Computed values

compound; symmetry; theory; intraband plasma frequency [eV]; root-mean-square Fermi velocity [×10⁵ m/s]; ρλ [×10⁻¹⁶ Ω m²]; ħω_p,min [eV]; largest principal value of ωp [eV]; figure of merit ρλ along the optimal transport axis [×10⁻¹⁶ Ω m²]
Ti8AuSn2; C2/m; DFT (r2SCAN); 1.74; 1.79; 31.5; 1.24; 2.06; 23.3
Cu12Ga3Ge; P4/mmm; DFT (r2SCAN); 7.84; 10.0; 8.28; 7.48; 8.02; 7.84
Fe3IrPt4; Pmma; DFT (r2SCAN); 3.34; 3.24; 16.4; 2.73; 4.08; 12.5
Ti2Nb5Mo; I4/mmm; DFT (r2SCAN); 5.59; 3.91; 6.54; 4.49; 6.07; 5.55